Calculated properties

Task: estimate the r2SCAN result for the neodymium nickel boride NdNi₄B (space group No. 191).
Answer: shear modulus 77.9 GPa, Young's modulus 202 GPa, Poisson ratio 0.30, density 8.55 g/cm³, hydrostatic bulk modulus 164 GPa and universal anisotropy index 0.06

Task: estimate the r2SCAN+rVV10 result for Eu₄OBr₆ (space group No. 186).
Answer: shear modulus 15.6 GPa, Young's modulus 41.3 GPa, Poisson ratio 0.32, density 6.02 g/cm³, hydrostatic bulk modulus 37.8 GPa and universal anisotropy index 0.04

Task: estimate the r2SCAN result for the dysprosium iridium boride DyIr₃B₂ (space group No. 191).
Answer: shear modulus 135 GPa, Young's modulus 347 GPa, Poisson ratio 0.28, density 15.8 g/cm³, hydrostatic bulk modulus 266 GPa and universal anisotropy index 0.43

Q: What does r2SCAN+U give for the scandium vanadium oxide ScVO₃ (space group No. 73)?
A: The shear modulus is 87 GPa and the Young's modulus is 228 GPa.

Task: estimate the r2SCAN result for the niobium nickel germanide Nb₂Ni₃Ge (space group No. 194).
Answer: shear modulus 109 GPa, Young's modulus 280 GPa, Poisson ratio 0.28, density 9.04 g/cm³, hydrostatic bulk modulus 214 GPa and universal anisotropy index 0.03

Q: What does r2SCAN give for TiRuRhGa (space group F-43m)?
A: The shear modulus is 122 GPa, the Young's modulus is 312 GPa, the Poisson ratio is 0.27, the density is 9.63 g/cm³, the hydrostatic bulk modulus is 230 GPa and the universal anisotropy index is 0.00.

Q: What does r2SCAN give for the strontium platinum indium germanide Sr₃PtIn₃Ge₂ (space group No. 189)?
A: The shear modulus is 37.3 GPa, the Young's modulus is 91.7 GPa, the Poisson ratio is 0.23, the density is 6.91 g/cm³, the hydrostatic bulk modulus is 56.3 GPa and the universal anisotropy index is 0.30.

Task: estimate the r2SCAN+rVV10 result for Co₃Ni intermetallic (space group No. 221).
Answer: shear modulus 92 GPa and Young's modulus 243 GPa

Task: estimate the r2SCAN result for the samarium rhodium germanide Sm₂Rh₃Ge (space group No. 166).
Answer: shear modulus 49.7 GPa, Young's modulus 134 GPa, Poisson ratio 0.34, density 10.4 g/cm³, hydrostatic bulk modulus 143 GPa and universal anisotropy index 1.5

Task: estimate the r2SCAN result for Pt₅Cu₄ intermetallic (space group No. 139).
Answer: shear modulus 71 GPa and Young's modulus 191 GPa

Q: What does r2SCAN give for the lanthanum palladium gold germanide La₂PdAuGe₂ (space group No. 187)?
A: The shear modulus is 36.7 GPa, the Young's modulus is 96.8 GPa, the Poisson ratio is 0.32, the density is 8.49 g/cm³, the hydrostatic bulk modulus is 86.7 GPa and the universal anisotropy index is 0.22.

Q: What does r2SCAN give for the lithium niobium oxide Li₈NbO₆ (space group No. 2)?
A: The shear modulus is 67.0 GPa, the Young's modulus is 166 GPa, the Poisson ratio is 0.24, the density is 3.13 g/cm³, the hydrostatic bulk modulus is 105 GPa and the universal anisotropy index is 0.46.